Computed values

With HSE06 hybrid DFT, we obtain for CaLaFeO4 (calcium lanthanum iron oxide) [C222_1] a calculated band gap of 3.53 eV.
With r2SCAN + SOC, we obtain for ZrNiGe half-Heusler (remark: The undoped crystal's own electrons and holes change the coefficient by 10 μV/K or more up to 10¹⁸ per cm³ at 600 K and up to 10¹⁹ at 900 K, and the second set's often at heavier doping and lower temperature too. Those values, of which some even have their sign reversed, hang on the gap, and on giving electrons and holes the same relaxation time. HSE06 gives these bands a gap of 0.82 eV) a undoped Seebeck coefficient (600 K) of -118 μV/K and a undoped Seebeck coefficient (900 K) of -114 μV/K.
With r2SCAN meta-GGA, we obtain for Sr4Sn5Ge2 [P2/m] a density of 5.40 g/cm³.
Calculations on CsPuVCl6 (cesium plutonium vanadium chloride) [P312] with r2SCAN+U yield an electrons per atom (filled shells, Cs 5p) of 6.0, a band centre from the valence band top (filled shells, Cs 5p) of -8.02 eV, an electrons per atom (filled shells, Pu 6d) of 1.7, an electrons per atom (filled shells, Pu 5f) of 5.2, a band centre from the valence band top (filled shells, Pu 5f) of -1.04 eV and an electrons per atom (filled shells, V 3d) of 3.6.
With r2SCAN meta-GGA, we obtain for MnPdP (manganese palladium phosphide) [P-62m] a magnetic moment of 0.00 μB per atom.
Calculations on Ba2Sr3Sb4 [P21/c] with r2SCAN+rVV10 yield an elastic constant (C46) of 5.0 GPa.
Calculations on TaNbAs4 (tantalum niobium arsenide) [Cm] (-1.5% uniaxial strain along [001]) with WC yield an energy relative to the unstrained cell of 3.283 meV/atom and a uniaxial stress, positive in tension of -3.828 GPa.
Calculations on Ba3Zn2Bi4 intermetallic [C2/m] with r2SCAN+rVV10 yield an elastic constant (C44) of 27.4 GPa, an elastic constant (C55) of 21.2 GPa, an elastic constant (C66) of 18.6 GPa, an elastic constant (C15) of 6.9 GPa, an elastic constant (C25) of 3.2 GPa and an elastic constant (C35) of 2.2 GPa.